Simulation summary

A calcium self-interstitial (Ca_i) in β-tricalcium dinitride (in the growth that favours it most) was studied in r²SCAN with HSE06 band edges (remark: further charges may be stable), where its defect formation energy with EF halfway between the VBM and CBM equals 1.40 eV. GaGeS3 in C2/m was studied in r²SCAN+rVV10, where its convex hull distance ΔE_hull equals 103 meV atom⁻¹, its energy of cohesion equals 3.75 eV atom⁻¹ and its crystal density equals 3.65 g cm⁻³. La2VIr4Si3 in P-4m2 was studied in r2SCAN, where its elastic constant C11 equals 267 GPa, its elastic constant C12 equals 134 GPa, its elastic constant C13 equals 126 GPa, its elastic constant C33 equals 242 GPa, its elastic constant C44 equals 77.0 GPa and its elastic constant C66 equals 82.6 GPa. La6CP2Se3 in C2/m was studied in r²SCAN+rVV10, where its worst-axis ρ0λ equals 31.0 ×10⁻¹⁶ Ω m².